Computed values

Sr-Pd-In compound Sr<sub>3</sub>Pd<sub>4</sub>In<sub>4</sub> [I-43m] by DFT (r2SCAN) => energy above hull 55 meV/atom, cohesive energy 3.51 eV/atom, states at Fermi level 0.26 per eV per atom, unenhanced Sommerfeld coefficient 6.7 mJ/(mol K²), density 6.80 g/cm³
Mg-Ag-Zn compound Mg<sub>2</sub>Ag<sub>3</sub>Zn<sub>3</sub> [Pmmm] by DFT (r2SCAN) => energy above hull 49 meV/atom, cohesive energy 2.15 eV/atom, states at Fermi level 0.24 per eV per atom, unenhanced Sommerfeld coefficient 4.56 mJ/(mol K²), density 7.20 g/cm³
Ti-Ni-Pd-Zn compound TiNiPdZn [I-4m2] by DFT (r2SCAN) => energy above hull 29 meV/atom, cohesive energy 4.22 eV/atom, states at Fermi level 0.27 per eV per atom, unenhanced Sommerfeld coefficient 2.56 mJ/(mol K²), density 8.61 g/cm³
magnesium silver platinum antimonide Mg<sub>4</sub>Ag<sub>3</sub>PtSb<sub>4</sub> [P-43m] by PET-OMAD-S (machine-learned potential) => mean linear thermal expansion coefficient at 300 K 17.68 10⁻⁶/K, mean Grüneisen parameter at 300 K 1.990, heat capacity at constant pressure at 300 K 296.4 J/(mol K), entropy at 298.15 K 469.3 J/(mol K)
non-crystalline InSnMgO<sub>x</sub> (In:Sn:Mg = 35:35:30) by r2SCAN+rVV10 (remark: a learned potential made the glass) => vibrational entropy at 300 K 2.38 k_B per atom, zero-point energy 66.3 meV/atom
copper platinum oxide Cu<sub>2</sub>PtO<sub>4</sub> [C2/m] by DFT (r2SCAN) => energy above hull 105 meV/atom, cohesive energy 4.15 eV/atom, states at Fermi level 0.21 per eV per atom, unenhanced Sommerfeld coefficient 3.43 mJ/(mol K²), density 8.26 g/cm³, formation energy with spin-orbit coupling -0.616 eV/atom
a-Co–Fe–B (75 at.% Co, 10 at.% Fe and 15 at.% B) by DFT (r2SCAN) (remark: a learned potential made the glass) => vibrational entropy at 300 K 3.19 k_B per atom, zero-point energy 45.3 meV/atom
sodium palladium fluoride Na<sub>2</sub>PdF<sub>4</sub> [P2<sub>1</sub>/c] by DFT (r2SCAN) => vibrational entropy (50 K) 16.1 J/(mol K), vibrational entropy (100 K) 54.6 J/(mol K), vibrational entropy (200 K) 129.5 J/(mol K), vibrational entropy (298 K) 186.2 J/(mol K), vibrational entropy (600 K) 299.6 J/(mol K), vibrational entropy (1000 K) 386.4 J/(mol K)